Mg6Ni in P-1, (-1 1 3) facet, no spin / r²SCAN / surface energy: 0.85 J/m²
alpha-beryllium nitride, (1 1 1) facet / r2SCAN+rVV10 / surface energy: 1.59 J/m²
KBaBi in Pnma, (0 1 0) facet / r2SCAN+rVV10 / surface energy: 0.50 J/m²
Zr2Ni3Si4 in Cmce, (1 0 1) facet, no spin / r²SCAN / surface energy: 1.80 J/m²
Rh2WO6 in P4_2/mnm, (1 0 0) facet / r²SCAN / surface energy: 1.59 J/m²
Co4Pd3 in I4/mmm, (1 0 7) facet / r²SCAN / surface energy: 1.75 J/m²
Sc2TeS2 in Immm, (1 0 3) facet / r2SCAN+rVV10 / surface energy: 0.63 J/m²
ScPd2Ga in Fm-3m, (1 1 1) facet, top layer half a plane of Ga, then Pd / r²SCAN / surface energy: 1.58 J/m²
Ba2HgS3 in Pnma, (100) surface, ending in Ba over S / r2SCAN+rVV10 / surface energy: 0.76 J/m²
PbSn2Te3 in Immm, (0 1 0) facet, 15.9 Å film / SCAN+rVV10 (remark: doubtful: it includes the strain energy of another functional's geometry) / surface energy: 0.31 J/m²
NaBa2ReO6 in Fm-3m, (1 1 0) facet, top layer 2 O, then NaBa2ReO2 / r²SCAN / surface energy: 0.75 J/m²
LiGaS2 in Pna21, (120) surface / r²SCAN / surface energy: 0.56 J/m²
lanthanum beryllate in C2/c, (1 1 2) facet / r²SCAN / surface energy: 1.02 J/m²
MnCo7 in Im-3m, (3 2 1) facet / r²SCAN / surface energy: 2.65 J/m²
Zr3Mn2Ga6 in Pmmn, (0 0 1) facet / r²SCAN / surface energy: 1.57 J/m²
NiPtF6 in R-3, (01-12) surface / r²SCAN (remark: may be polar) / surface energy: 1.10 J/m²